Compound; Symmetry; Theory; Isochoric heat capacity (50 K) [J/(mol K)]; Isochoric heat capacity (100 K) [J/(mol K)]; Isochoric heat capacity (200 K) [J/(mol K)]; Isochoric heat capacity (298 K) [J/(mol K)]; Isochoric heat capacity (600 K) [J/(mol K)]; Isochoric heat capacity (1000 K) [J/(mol K)]; lab value
Na2CrO4; Cmcm; DFT (r2SCAN); 34.3; 72.8; 113.4; 133.7; 159.6; 168.7; heat capacity = 142.13 J/(mol K) (298 K)
NH4V(NH3)O(PO4); P21; r²SCAN+U+rVV10; 26; 74; 147; 190; 267; 317; -
Sr3NiScO6; C2/c; r²SCAN+U; 32; 98; 186; 226; 261; 270; -
ordered Mg0.5Zn0.5S; Pmn21; DFT (r2SCAN); 10.2; 23.6; 39.0; 44.4; 48.4; 49.4; -
Ba7Cl2F12; P-6; DFT (r2SCAN); 149; 323; 454; 489; 514; 521; -
Na2Er2O(BO3)2; P21/c; DFT (r2SCAN); 38; 107; 186; 228; 285; 308; -
ordered W0.25Mo0.75S2; P-6m2; r²SCAN+rVV10; 7.5; 24.6; 51.6; 62.4; 71.4; 73.5; -
Ba7Rh(BO3)6; R-3; DFT (r2SCAN); 141; 294; 461; 557; 698; 755; -
Ag6SbF12; R-3; DFT (r2SCAN); 171; 287; 388; 426; 460; 469; -
RbHSeO4; P212121; DFT (r2SCAN); 44.1; 70.0; 99.4; 118.3; 147.7; 161.0; -
Heusler Ni2ZrGa; -; DFT (r2SCAN); 33.2; 68.4; 90.0; 95.2; 98.4; 99.2; -
YRuSi; Pnma; DFT (r2SCAN); 16.5; 42.0; 62.4; 68.7; 73.2; 74.1; -
MnAl2O4 spinel; -; r²SCAN+U; 7.0; 30.8; 85.4; 120.4; 157.5; 168.0; heat capacity = 30.2 cal/(mol K) (spinel, 298 K)
La2PN; P2/c; DFT (r2SCAN); 26.8; 56.4; 82.4; 91.2; 97.6; 98.8; -
ordered MgSe0.5S0.5; R-3m; DFT (r2SCAN); 9.2; 27.4; 42.0; 46.0; 48.8; 49.6; -
Lu3(SeO3)4F; P63; DFT (r2SCAN); 84; 188; 316; 384; 460; 484; -
BiRhO3; R3c; DFT (r2SCAN); 20.0; 44.0; 81.5; 100.0; 117.5; 122.0; -
ScP3O9; Cc; DFT (r2SCAN); 31; 79; 153; 202; 273; 303; -
skutterudite Sn3Ir2Se3; R-3; DFT (r2SCAN); 60.0; 132.8; 178.4; 189.6; 196.8; 198.4; -
PdP2; C2/c; DFT (r2SCAN); 10.5; 28.5; 52.8; 63.0; 71.4; 73.5; -
CuTi2O2(PO4)2; P21/c; DFT (r2SCAN); 30; 93; 190; 248; 326; 354; -
AsSe2; C2; r²SCAN+rVV10; 30.9; 52.5; 67.2; 71.1; 73.8; 74.4; -
TcBe22; Fd-3m; DFT (r2SCAN); 7; 60; 239; 363; 506; 547; -
CoRu7; P-6m2; DFT (r2SCAN); 30.4; 108.0; 168.8; 184.8; 196.0; 198.4; -
LuNbO4; C2/m; DFT (r2SCAN); 19.8; 52.2; 94.2; 115.2; 138.6; 145.2; -
RbAuBr2Cl2; C2/c; r²SCAN+rVV10; 75.6; 112.2; 136.2; 142.8; 148.2; 148.8; -
Ca6Sn2NF; Fm-3m; DFT (r2SCAN); 70; 151; 211; 230; 244; 248; -
L12 VPt3; -; DFT (r2SCAN); 34.0; 70.4; 90.8; 95.6; 98.8; 99.2; -
BaTbAgTe3; Cmcm; r²SCAN+rVV10; 87.0; 127.8; 143.4; 147.0; 148.8; 149.4; -
YNiB4; I4/mmm; DFT (r2SCAN); 9.0; 32.4; 70.8; 96.6; 130.8; 142.2; -
FeRuP4; P2/m; DFT (r2SCAN); 7.2; 40.8; 97.8; 121.8; 142.2; 147.0; -
Mn2FeGaO6; P1; r²SCAN+U; 17; 65; 148; 191; 232; 243; -